Calculated properties

orthorhombic AIS, Ag vacancy
functional: HSE06
E(0/-1) - E_VBM: 0.08 eV
E_CBM - E(0/-1): 1.52 eV

trigonal Al2Mg2Se5 (space group P-3m1)
functional: PET-MAD-S 1.6+D3(BJ) (machine-learned potential)
mean atomic volume: 22.9 A^3/atom

cubic SnAu6Sr12 (space group Im-3)
functional: r2SCAN
remark: metallic, and in good metals electrons carry most of the heat
Pugh's ductility index (B/G): 2.74
vl: 2.50 km/s
vt: 1.24 km/s
average sound velocity: 1.39 km/s
TD: 126 K
κph,min: 0.26 W m⁻¹ K⁻¹

silicon phosphide, ultrathin sheet, bilayer, parallel stacking, P over Si
functional: vdW-DF3-opt2
interlayer binding energy Eb of the two sheets: 0.320 J m⁻²

rhombohedral Bi6AsO12 (space group R-3)
functional: r2SCAN
color coordinate L*: 49
color coordinate a*: -1
b* (CIELAB color): -5
C* value in CIELAB color space: 5

cubic InCr4Te8 (space group F-43m), collinear uudd ordering
functional: HSE12s
magnetic moment per atom: 0.00 Bohr magnetons per atom

Mg5Al6O14 (space group C2/m), compare: mixture
functional: PBEsol against the same mixture relaxed again
PBEsol energy relative to the mixture of competing phases: 51 meV per atom

a-ZrO2 with a NiPd overlayer
functional: r2SCAN with HSE06 band edges
remark: a learned potential made the glass; doubtful
hole barrier height: 3.29 eV